Within r²SCAN with HSE06 band edges, Al substituting for Si in olivine magnesium orthosilicate (in the growth limit that most favours this defect) (remark: further charges may be stable) is found to have a formation energy ΔE_f with the Fermi level at the center of the bandgap of 0.37 eV.
A Ga-on-Ca antisite defect in hexagonal Ca6GaN5 (P63/mcm) (in the growth limit that most favours this defect) was studied in r²SCAN with HSE06 band edges, where its formation energy ΔE_f with the Fermi level at the center of the bandgap equals 0.28 eV.
F substituting for O in trigonal barium metatantalate (BaTa2O6) (P-31m) (in the growth limit that most favours this defect) was studied in r²SCAN with HSE06 band edges, where its formation energy ΔE_f with the Fermi level at the center of the bandgap equals -0.49 eV.
Within r²SCAN with HSE06 band edges, interstitial O in orthorhombic-I ZrO2 (Pbca) (in the growth that favours it most) (remark: further charges may be stable) is found to have a formation energy ΔE_f with the Fermi level at the center of the bandgap of 2.20 eV.
An interstitial H atom in monoclinic ordered Ga0.75Al0.25N (Pm) (in the growth limit that most favours this defect) was studied in r²SCAN with HSE06 band edges, where its formation energy ΔE_f with the Fermi level at the center of the bandgap equals 2.03 eV.
Within r²SCAN with HSE06 band edges, the Mg self-interstitial in α-magnesium nitride (in the growth limit that most favours this defect) (remark: further charges may be stable) is found to have a formation energy ΔE_f with the Fermi level at the center of the bandgap of 0.40 eV.
Ga on Ge's site in gamma-Ge3N4 (Fd-3m) (site 8a at 0.12 0.12 0.12, in equilibrium with the phases into which the crystal would decompose) was studied in r²SCAN with HSE06 band edges (remark: further charges may be stable), where its formation energy ΔE_f with the Fermi level at the center of the bandgap equals 0.96 eV.
A Mg monovacancy in corundum-type Mg4Ta2O9 (4d position, fractional coordinates 1/3, 2/3, 0.02, growth conditions that best promote this defect) was studied in r²SCAN with HSE06 band edges, where its formation energy ΔE_f with the Fermi level at the center of the bandgap equals 1.45 eV.